Computed values

Task: estimate the HSE03 result for intermetallic Fe2Mn (C2/m, #12).
Answer: magnetic moment 0.00 μB/formula unit

Task: estimate the r²SCAN result for La3ZnGe3 (Imm2).
Answer: magnetic moment 0.00 μB per formula unit